Computed values

HgSrNa2Br6 (No. 146)
functional: r²SCAN+rVV10
me*: 0.76 mₑ

LaMgCu2Zn2 (P-3m1)
functional: r²SCAN
volume-normalized absorption cross section of a small nanosphere in water (400–700 nm): 21 μm²/μm³
volume-normalized absorption cross section of a small nanosphere in water (700–1350 nm): 4.1 μm²/μm³

LiClO4·3H2O (P63mc)
functional: r²SCAN+rVV10
Vzz at the Li nucleus: 0.029 ×10²¹ V/m²
ηQ(Li): 0.00
magnitude of the Li quadrupole coupling constant: 0.028 MHz
highest Li NQR frequency: 0.014 MHz
Vzz at the H nucleus: 3.99 ×10²¹ V/m²
ηQ(H): 0.12

Ta5As4 (No. 87)
functional: r²SCAN
ΔEf: -0.60 eV atom⁻¹

ScAgKCl5 (No. 15)
functional: r²SCAN+rVV10 shifted to the HSE06 gap
refractive index at 589 nm at 34° to the c axis: 1.79
589 nm refractive index along an indicatrix axis inclined at 50° to a: 1.84
nb(589 nm): 1.85

Dy2Ba3O5Cl2 (No. 139)
functional: r²SCAN
remark: 4f levels left out
energy above hull (E_hull): 0.0 meV atom⁻¹
theoretical density: 6.05 g/cm^3

Mo2Ba5O10 (No. 9)
functional: r²SCAN+U
K0: 77 GPa

AmCrLiF6 (No. 14)
functional: r²SCAN+U
NN Li–F separation: 1.92 angstrom
NN Cr–F separation: 1.95 angstrom
NN Am–F separation: 2.34 angstrom